Calculations on InAl2AsSb2 (I-4m2) with LDA yield a cell volume (Z = 2) of 336.4 Å³.
Calculations on Rb2Sr(O2)2He (I-42d, no. 122) with r2SCAN yield a cell volume of 550.7 Å³ and a number of formula units Z of 4.
With SevenNet-0 (machine-learned potential), we obtain for Tl2CsScF6 (I4/m, no. 87) a cell volume of 431.1 Å³ and a number of formula units Z of 2.
With r2SCAN+rVV10, we obtain for ZnInAlSe4 (I-4) a cell volume of 356.4 Å³, a number of atoms in the cell of 14 and a volume per atom of 25.46 Å³.
With r2SCAN+D3(BJ), we obtain for HfSn2SiO8 (Immm, no. 71) a cell volume of 265.3 Å³ and a number of formula units Z of 2.
Calculations on MgZnSiGeO6 (Cm, no. 8) with vdW-DF2 yield a cell volume of 191.2 Å³ and a number of formula units Z of 2.
With PBEsol, we obtain for rock-salt LaN (Fm-3m) a cell volume (8 atoms) of 144.8 Å³.
With PBE, we obtain for Pr5Cr2Sb (I4/mcm, no. 140) a cell volume of 935.0 Å³ and a number of atoms in the cell of 32.
Calculations on Ca2Se3 (P-1) with r2SCAN yield a cell volume of 132.6 Å³ and a number of atoms in the cell of 5.
With LDA, we obtain for PtSi (Fm-3m, no. 225) a cell volume of 123.3 Å³ and a number of formula units Z of 4.
Calculations on Pb3WO6 (C2/m, no. 12) with PBEsol yield a cell volume of 304.9 Å³ and a number of atoms in the cell of 20.
With HSE06, we obtain for Cu2CdSiSe4 (Pmn21, no. 31) a cell volume of 364.3 Å³, a number of atoms in the cell of 16 and a volume per atom of 22.77 Å³.